Simulation summary

r²SCAN run on Hf4C3O (space group Cmmm, #65) finished: N(EF) with SOC = 0.20 per eV per atom, atomization energy per atom with SOC = 7.76 eV atom⁻¹
r²SCAN+U run on CeMn(AsO4)2 (space group I-4m2, #119) finished: u_rms of Ce along c at 298 K = 0.062 Å, root mean square atomic displacement (Ce, ⊥ c, 298 K) = 0.071 Å, u_rms of Mn along c at 298 K = 0.098 Å, root mean square atomic displacement (Mn, ⊥ c, 298 K) = 0.098 Å, u_rms of As along c at 298 K = 0.063 Å, root mean square atomic displacement (As, ⊥ c, 298 K) = 0.079 Å
GGA-PBEsol run on WPt5 (space group Cmmm), (100) surface, 3.9 Å film finished: surface formation energy = 2.36 J/m^2
r²SCAN+U run on strontium manganese gallium oxide (Sr2MnGaO5) (space group Ima2, #46) finished: average second-order on-site IFC of Sr atoms = 135 N/m, average second-order on-site IFC of Mn atoms = 294 N/m, average second-order on-site IFC of Ga atoms = 357 N/m, average second-order on-site IFC of O atoms = 180 N/m
PET-MAD-S 1.6 (machine-learned potential) run on Al-Zr-Zn compound AlZrZn2 (space group P4/mmm, #123) (remark: doubtful: it relaxed to a cell whose proportions differ from the given one's by over 8%) finished: incompressibility = 100 GPa
r²SCAN run on tantalum nickel germanide (Ta2NiGe) (space group P-1, #2) (remark: metallic, and in good metals electrons carry most of the heat) finished: bulk/shear modulus ratio = 2.43, P-wave velocity VP = 4.96 km s⁻¹, vt = 2.56 km s⁻¹, average speed of sound = 2.87 km s⁻¹, Debye temperature = 345 K, κL,min = 0.92 W m⁻¹ K⁻¹
r²SCAN with spin–orbit coupling run on Sc-Mn-Rh compound ScMnRh2 (space group Fm-3m, #225) finished: m_orb(Mn) for M ∥ a = 0.009 Bohr magnetons, m_orb(Rh) for M ∥ a = 0.014 Bohr magnetons
r²SCAN run on Rb2RuOs3O12 (space group R-3m) finished: computed fundamental gap including spin–orbit effects = 0.00 eV
r²SCAN run on V2CrMn5B2 (space group P4/mbm) finished: computed band gap Eg = 0.00 eV
LDA run on 9R-BaRuO3 (space group R-3m), +1.6% uniaxial strain along [0001] finished: density of states within about 0.4 eV of the Fermi energy = 0.572 states/eV per atom, strain energy per atom = 2.171 meV/atom, uniaxial stress (+ tensile, − compressive) = 3.579 GPa
r²SCAN with HSE06 band edges run on silver indium sulfide (AgInS2) (space group R-3m, #166), Ag_In, defect formation energy minimized over growth conditions (remark: further charges may be stable) finished: defect formation energy at mid-gap = 1.19 eV
r²SCAN run on Ba7Sr4Ca (space group C2/m) finished: formation enthalpy = -0.01 eV atom⁻¹
r²SCAN run on YB12H12 (space group C2/c, #15) (remark: elastically unstable) finished: elastic constant C11 = 60.9 GPa, elastic constant C12 = 24.0 GPa, elastic constant C13 = 1.5 GPa, elastic constant C22 = 70.7 GPa, elastic constant C23 = 1.2 GPa, elastic constant C33 = 6.9 GPa
r²SCAN+U+rVV10 run on cesium thallium manganese iodide (CsTl2MnI8) (space group P2/m, #10) finished: magnetic moment per atom = 0.39 μ_B/atom
r²SCAN run on delafossite PrCuO2 finished: hole polaron coupling constant α = 3.3, electron Fröhlich coupling constant = 1.9
r²SCAN run on monoclinic HfO2 (space group P21/c, #14), (V_O–V_O) defect complex finished: E(4+/3+) - E_VBM = 2.39 eV, E(3+/2+) - E_VBM = 2.75 eV, E(2+/+) - E_VBM = 2.84 eV, E(+/0) - E_VBM = 3.40 eV, E(0/-) - E_VBM = 4.07 eV, E(-/2-) - E_VBM = 4.49 eV